Computed values

Nb2TaBa2CsO8S2 (space group P4/mmm); GGA-PBE; density 5.60 g/cm³; energy above competing phases 62 meV/atom; cohesive energy 6.12 eV/atom